Computed values

| crystal | symmetry | functional | result |
|---|---|---|---|
| trigonal TaNb2Ti2N5 | P3m1 | optB88-vdW | cell volume V (Z = 1) 105.1 Å³ |
| orthorhombic CsZnAs | Cmcm | r2SCAN+rVV10 | unit cell volume 430.3 Å³; number of formula units Z 4; volume per atom 35.86 Å³ |